{"compound": "Sr₃B₆O₁₁F₂", "space_group": "P2₁", "system": "F_O, site 2a at 0.31 0.02 0.69", "method": "DD-RSH-CAM", "transition level ε(+/-) measured from the VBM [eV]": 7.13, "transition level ε(+/-) measured down from the CBM [eV]": 2.69}
{"compound": "YCu₃Ti₄O₁₂", "space_group": "Im-3", "method": "HSE", "magnitude of the largest Cu magnetic moment within atomic spheres [μB]": 0.56}
{"compound": "Sn₃(P₂O₇)₂", "space_group": "P-1", "method": "r²SCAN+rVV10", "Pugh's ratio B/G": 1.51, "longitudinal wave speed cL [km s⁻¹]": 4.90, "sound velocity vT (shear mode) [km s⁻¹]": 2.90, "average acoustic velocity [km s⁻¹]": 3.22, "θD [K]": 387, "amorphous limit of the lattice thermal conductivity [W/m-K]": 0.97}
{"compound": "C18H10S2", "space_group": "P21/c", "method": "r²SCAN+rVV10", "m*_DOS (electrons) [m₀]": 8.9, "effective density of states at the conduction band edge at 300 K [per cm³]": 6.7e+20, "gap to the next-higher conduction band [eV]": 0.00, "hole effective mass mh* [m₀]": 18, "hole density-of-states effective mass [m₀]": 13, "VB effective density of states at 300 K [per cm³]": 1.2e+21}
{"compound": "Ag₆MgF₈", "space_group": "R-3", "method": "r²SCAN", "static dielectric constant ε0": 11}
{"compound": "Na₂HgF₄", "space_group": "C2/m", "method": "GGA-PBEsol", "calculated smallest valence-to-conduction band gap at the same k-point [eV]": 2.771}
{"compound": "Zn2InPN4", "space_group": "Pmn21", "method": "r²SCAN, of the electrons alone, at long wavelengths", "birefringence magnitude": 0.075, "refractive index (RI)": 2.327}
{"compound": "Zn2AuGaTe4", "space_group": "I-42m", "system": "at 300 K", "method": "r²SCAN+rVV10", "50% quantile of the κL-weighted phonon frequency distribution [1/cm]": 25, "90% quantile of the κL-weighted phonon frequency distribution [1/cm]": 77}
{"compound": "molybdenum digermanide", "space_group": "Pnma", "system": "positive charge carriers (holes)", "method": "r²SCAN with spin–orbit coupling", "remark": "The undoped crystal's own electrons and holes change the coefficient by 10 μV/K or more up to 10²¹ per cm³ at 300 K, up to 10²¹ at 600 K and up to 10²¹ at 900 K, and the second set's often at heavier doping and lower temperature too. Those values, of which some even have their sign reversed, hang on the overlap, and on giving electrons and holes the same relaxation time", "Seebeck coefficient at 300 K and a carrier concentration of 1e+18 cm⁻³ [μV K⁻¹]": 3, "Seebeck coefficient at 300 K and a carrier concentration of 1e+19 cm⁻³ [μV K⁻¹]": 3, "Seebeck coefficient at 300 K and a carrier concentration of 1e+20 cm⁻³ [μV K⁻¹]": 6, "Seebeck coefficient at 300 K and a carrier concentration of 1e+21 cm⁻³ [μV K⁻¹]": 22}
{"compound": "Tl₂CmP₂S₇", "space_group": "C2/m", "method": "r²SCAN+rVV10", "electron occupation of the 3p subshell per phosphorus atom": 2.9, "electron occupation of the 3p subshell per sulfur atom": 4.5, "band center ε_3p − E_VBM of occupied S states [eV]": -2.28}
{"compound": "ScMg4Pt5", "space_group": "P4/mmm", "method": "r²SCAN", "worst-axis ρ0λ [×10⁻¹⁶ Ω m²]": 19.3}
{"compound": "amorphous Ge43Si8S25Se24", "method": "r²SCAN with HSE06's shift", "remark": "a learned potential made the glass", "refractive index at a wavelength of 1550 nm": 3.300}